r²SCAN+rVV10 gives NaCd2GaTe4 (I-42m) an effective mass of holes in the a–b plane of 0.70 mₑ and a m*$_{h}$,∥c of 0.35 mₑ.

r2SCAN gives Ag$_{3}$SbS$_{4}$ (Pmn2$_{1}$) a hole effective mass along the a axis of 0.50 mₑ, a m*$_{h}$,b of 1.8 mₑ and a m*$_{h}$,∥c of 1.9 mₑ.